Calculated properties

hexagonal BaNiGa [No. 194] by PBEsol+DMFT → electronic heat capacity coefficient γ 9.561 mJ/(mol K²)